DFT results

r2SCAN meta-GGA predicts that Mg3NiGa3 [C2/m] has a magnetic moment of 0.00 μB per formula unit. r2SCAN meta-GGA predicts that PdAsTe [P213] has a magnetic moment of 0.00 μB per formula unit. PBE+U predicts that Ag2CoNiF7 [C2/m] (remark: another spin order may be lower) has a magnetic moment of 4.00 μB per formula unit. GGA-PBE gives LiCo3O6 [C2/m] (remark: other calculations of this phase find no net moment) a magnetic moment of 2.0 μB per formula unit. r2SCAN meta-GGA gives ZnAl14P16 [I-42m] a magnetic moment of 0.00 μB per formula unit. r²SCAN+rVV10 predicts that NaHCl2 [C2/m] has a magnetic moment of 0.00 μB per formula unit. LDA (VWN) gives Co3Ni8 [C2/m] a magnetic moment of 9.83 μB per formula unit. r²SCAN+U gives NiMoO4 (nickel molybdate) [P21/c] a magnetic moment of 0.00 μB per formula unit.